Calculated properties

Q: What does HSE03 give for ordered AlP0.8Sb0.2 (R3m) (ε_[0001] = +1.5%, uniaxial)?
A: The calculated smallest direct gap is 1.303 eV.

Q: What does r2SCAN+rVV10 with HSE06 band edges give for Li on Cd's site in CdGaSbSe (R3m) (in the growth that favours it most)?
A: The formation energy with Fermi level at valence band top (charge 0) is 0.79 eV and the formation energy with Fermi level at valence band top (charge -1) is 0.82 eV.